Na4NbS2F3 in #156 by HSE06+D3 → magnetic moment 0.00 μB/formula unit
Gd3CBr5 in #2 by r²SCAN+rVV10 → total magnetic moment 0.00 μB per formula unit